First-principles data

Crystal; Symmetry; Functional; Result
Sn2GeC7; Imm2; GGA-PBEsol; "cell volume V 226.6 Å³; number of atoms in the cell 20"
CdHg5Te6; P3m1; PET-OMAD-S (machine-learned potential); "cell volume V 415.1 Å³; number of formula units Z 1; volume per atom 34.59 Å³"